DFT results

ordered Hf0.5Zr0.5O2 [Pc, monoclinic], fluorine on the oxygen site (F_O), compositionally ordered alloy / HSE06 / defect magnetic moment μ in the q = +1 state: 0 μ_B / defect magnetic moment μ in the q = 0 state: 1 μ_B / defect magnetic moment μ in the q = -1 state: 0 μ_B
monoclinic ZrO2 [P21/c, monoclinic], germanium–aluminum complex (Ge_Zr–Al_Zr) / HSE06 (remark: the host may rearrange around Al_Zr–Ge_Zr(+2); another spin is within 0.1 eV) / defect magnetic moment μ in the q = +2 state: 3 μ_B
GaN, vacancy–silicon complex (V_N–Si_Ga) / HSE06 (remark: Si_Ga–v_N(+4) may not be converged) / defect magnetic moment μ in the q = +4 state: 0 μ_B
wurtzite BeO [P63mc], Li on Be's site next to a vacancy of O / HSE06 (remark: Li_Be–v_O(-3) is lower with its parts further apart) / defect magnetic moment μ in the q = -3 state: 0 μ_B
wurtzite ZnO [P63mc], Cu on Zn's site next to In on Zn's site / HSE06 / defect magnetic moment μ in the q = +1 state: 1 μ_B / defect magnetic moment μ in the q = 0 state: 0 μ_B
zinc-blende GaAs [F-43m], C on As's site next to Si on Ga's site / HSE06 / defect magnetic moment μ in the q = 0 state: 0 μ_B
baddeleyite-type HfO2, lithium–aluminum complex (Li_i–Al_Hf) / HSE06 / defect magnetic moment μ in the q = +1 state: 1 μ_B / defect magnetic moment μ in the q = 0 state: 0 μ_B
monoclinic Ga2O3, titanium–fluorine complex (Ti_Ga–F_O) / HSE06 / defect magnetic moment μ in the q = +2 state: 0 μ_B / defect magnetic moment μ in the q = +1 state: 1 μ_B
AlAs, hydrogen–oxygen complex (H_i–O_As) / HSE06 / defect magnetic moment μ in the q = +2 state: 0 μ_B / defect magnetic moment μ in the q = 0 state: 0 μ_B
GaSb, hydrogen–vacancy complex (H_i–V_Ga) / HSE06 / defect magnetic moment μ in the q = -1 state: 1 μ_B / defect magnetic moment μ in the q = -2 state: 0 μ_B
alpha-CaF2, vacancy–yttrium complex (V_Ca–Y_Ca) / HSE06 (remark: the host may rearrange around Y_Ca–v_Ca(+1)) / defect magnetic moment μ in the q = +1 state: 0 μ_B
diamond cubic Si [Fd-3m], Al on Si's site next to a vacancy of Si / HSE06 / defect magnetic moment μ in the q = +1 state: 0 μ_B / defect magnetic moment μ in the q = 0 state: 1 μ_B / defect magnetic moment μ in the q = -1 state: 2 μ_B / defect magnetic moment μ in the q = -2 state: 1 μ_B
ZnSe, vacancy–chlorine complex (V_Zn–Cl_Se) / HSE06 / defect magnetic moment μ in the q = -1 state: 0 μ_B
AlN, magnesium on the aluminum site (Mg_Al) / HSE06 / defect magnetic moment μ in the q = 0 state: 1 μ_B / defect magnetic moment μ in the q = -1 state: 0 μ_B
hexagonal GeO2, phosphorus on the germanium site (P_Ge) / HSE06 (remark: the host may rearrange around P_Ge(-1)) / defect magnetic moment μ in the q = -1 state: 0 μ_B
sapphire (Al2O3), vacancy–silicon complex (V_Al–Si_Al) / HSE06 (remark: Si_Al–v_Al can rearrange into a lower defect) / defect magnetic moment μ in the q = 0 state: 2 μ_B / defect magnetic moment μ in the q = -1 state: 1 μ_B / defect magnetic moment μ in the q = -2 state: 0 μ_B